CsTlZn2Cl8 in R-3 by r²SCAN+rVV10 -> conduction-band density-of-states effective mass 1.2 mₑ, Nc at room temperature 3.2e+19 cm⁻³, energy difference between the first and second conduction bands 3.42 eV, hole eff. mass 6.7 mₑ, hole density-of-states effective mass 12 mₑ, effective valence band density of states (300 K) 1e+21 cm⁻³